First-principles data

- Li₂BaSrP₂ in Imm2, #44: PET-OMAD-S (machine-learned potential) conventional cell volume 557.5 Å³, number of formula units Z 4
- SnH3BrClF in Pnma: rVV10 conventional cell volume 565.5 Å³, number of atoms in the cell 28
- titanium(IV) carbide in P6₃/mmc, #194: MEAM (force field) conventional cell volume (4 atoms) 44.41 Å³
- Sr2PbTi3O9 in P4/mmm: r2SCAN meta-GGA conventional cell volume (Z = 1) 181.0 Å³
- ordered Mg₀.₅Zn₀.₅Se in R3m, #160: DFT-LDA conventional cell volume (hexagonal axes) 279.8 Å³, number of atoms in the cell 12, volume per atom 23.31 Å³
- Rb₂TeCl₄Br₂ in I4/mmm, #139: HSE06 hybrid DFT conventional cell volume (Z = 2) 603.9 Å³, volume per atom 33.55 Å³
- CaLa₂Cu₂ in P4/mbm, #127: r2SCAN meta-GGA conventional cell volume 272.1 Å³, number of atoms in the cell 10, volume per atom 27.21 Å³
- CoMnF₆ in C2/c, #15: r2SCAN+U conventional cell volume (32 atoms) 542.4 Å³
- K2MgP2S6 in P21/c: r2SCAN+rVV10 conventional cell volume (Z = 2) 534.2 Å³
- Al₂CS in R3m, #160: PET-OMAD-S (machine-learned potential) conventional cell volume (hexagonal axes, Z = 3) 183.8 Å³, volume per atom 15.31 Å³
- IrB in P-6m2: optB88-vdW conventional cell volume (Z = 1) 21.94 Å³
- Y5Ni2Te2 in Cmcm: DFT (PBE) conventional cell volume 902.9 Å³, number of atoms in the cell 36, volume per atom 25.08 Å³
- GaAlN2 in P4/mmm: PET-MAD-S 1.6 (machine-learned potential) conventional cell volume 35.25 Å³, number of atoms in the cell 4, volume per atom 8.813 Å³
- KTP-type RbTiPO₅: r2SCAN meta-GGA conventional cell volume 893.7 Å³, number of formula units Z 8
- Rb₂BrCl in P4/mmm, #123: optB88-vdW conventional cell volume 128.4 Å³, number of formula units Z 1
- ordered K₂Si₀.₅Ge₀.₅As₂ in I222, #23: MACE-MPA-0+D3(BJ) (machine-learned potential) conventional cell volume 586.2 Å³, number of atoms in the cell 20
- WNbC₂ in Amm2, #38: PET-OMat-S (machine-learned potential) conventional cell volume (16 atoms) 178.2 Å³
- PdAuIn₄ in P4/mmm, #123: PET-OMat-S (machine-learned potential) conventional cell volume (6 atoms) 141.5 Å³, volume per atom 23.59 Å³
- Li4AgCl5 in R3m: r2SCAN meta-GGA conventional cell volume (hexagonal axes, 30 atoms) 647.0 Å³
- ScHfRuCu in F-43m, #216: r2SCAN+rVV10 conventional cell volume (16 atoms) 264.7 Å³
- Ba₂ScNbO₆ in P4/mmm, #123: MACE-MPA-0 (machine-learned potential) conventional cell volume (Z = 1) 145.7 Å³
- La₂Tc₂O₉ in P-1, #2: r2SCAN meta-GGA conventional cell volume 347.6 Å³, number of formula units Z 2
- RbMgBi in P4/nmm: r2SCAN+rVV10 conventional cell volume (6 atoms) 212.6 Å³
- Zr₂NiAl₃ in R-3m, #166: r2SCAN meta-GGA conventional cell volume (hexagonal axes) 298.6 Å³, number of formula units Z 3, volume per atom 16.59 Å³